Simulation summary

r2SCAN+rVV10 gives Sc3ZrAlSi2Te (Cmcm, orthorhombic) a unit cell volume of 649.9 Å³ and a number of formula units Z of 4. DFT (r2SCAN) gives PrCoSb2 (P4/nmm, tetragonal) a unit cell volume (8 atoms) of 192.6 Å³ and a volume per atom of 24.08 Å³. hybrid DFT (HSE06) gives Zn6SSeTe4 (Cm, monoclinic) a unit cell volume (24 atoms) of 661.0 Å³. r2SCAN+rVV10 gives C12H8F6O3 (P-1, triclinic) a unit cell volume (Z = 2) of 558.0 Å³ and a volume per atom of 9.620 Å³. DFT (r2SCAN) predicts that Zr5Sn3S (P6_3/mcm, hexagonal) has a unit cell volume of 379.8 Å³ and a number of atoms in the cell of 18. DFT (r2SCAN) predicts that ScPd6Bi (P4/mmm, tetragonal) has a unit cell volume (Z = 1) of 131.6 Å³. r2SCAN+rVV10 gives Br2F5 (P-1, triclinic) a unit cell volume of 235.2 Å³ and a number of formula units Z of 2. AM05 predicts that Ti2PtSi2 (Immm, orthorhombic) has a unit cell volume of 146.7 Å³ and a number of atoms in the cell of 10.